Q: What does HSE12s give for W$_{5}$NbTa$_{2}$(100) [I4/mmm, #139] (4.5 Å film)?
A: The calculated energy gap is 0.00 eV.

Task: estimate the r²SCAN result for ZnZrY [P4/nmm, #129].
Answer: calculated energy gap 0.00 eV

Q: What does HSE give for Ba3CaTe4 [Cmmm]?
A: The calculated energy gap is 2.26 eV.

Task: estimate the HSE result for W$_{2}$MgBaO$_{8}$ [I$\bar{4}$m2, #119].
Answer: calculated energy gap 5.52 eV

Q: What does mBEEF give for HgF [I4/mmm, #139] (at 4 GPa)?
A: The calculated energy gap is 1.43 eV.

Task: estimate the rev-vdW-DF2 result for LaSc2AlN4 [R3m].
Answer: calculated energy gap 0.00 eV

Q: What does r²SCAN give for Fe$_{4}$NbHf$_{5}$ [P4/mmm, #123]?
A: The calculated energy gap is 0.00 eV.

Q: What does TM give for rock-salt TiC?
A: The calculated energy gap is 0.00 eV.